Si₂N₂O glass, interstitial oxygen, site average | HSE06 (remark: this method missed its lab check in oxides; a learned potential made the glass) | vertical charge transition level above the VBM, charge -1 to -2 3.38 eV | vertical defect level below E_c, charge state -1 to -2 1.20 eV
NaBaSn (Imm2), interstitial Ni | the study of a defect (r²SCAN, against HSE06's band edges) | formation energy of the defect with the Fermi level at mid-gap, under growth conditions that favour it 0.97 eV | midgap interstitial formation energy E_form relative to the elemental phase 0.97 eV
Al₂₁.₂La₁₈.₈O₆₀ glass | r²SCAN+rVV10 (remark: a learned potential made the glass; this method failed its lab check; its conductivities tend to be low) | thermal conductivity at 600 K from Allen-Feldman theory 0.909 W/mK
film of Cd(0001) on CaF₂(110) (fluorite structure) | r²SCAN+rVV10 (remark: this method failed a lab check: a work of adhesion's change between two substrates) | ideal work of separation 0.42 J m⁻² | interfacial work of adhesion (bounded above by 2γ of the metal) 0.42 J m⁻² | wetting angle 95 deg